DFT-r2SCAN gives Ru at the Rh position in ScZnRhO$_4$ (Imma, #74) (substituted fraction x = 1/4) a net magnetic moment of the simulation cell (spin only) of 1 Bohr magnetons and a largest atomic spin magnetic moment of 0.724 Bohr magnetons.